Computed values

[Ziman's formula (on r2SCAN's electron-phonon coupling, with PBEsol's spin-orbit correction)] AcPtGe3 in I4mm: temperature coefficient of the phonon-limited resistivity at 300 K (r2SCAN, with any spin-orbit correction) = 0.355 % per K